We ran rMS-RPBEl on FePdNi (Amm2) and found that its density of states N(E) averaged over approximately EF ± 0.2 eV is 0.673 states/eV per atom, its spin polarisation near the Fermi level is -58.51 % and its maximum atom-resolved spin moment is 3.071 Bohr magnetons.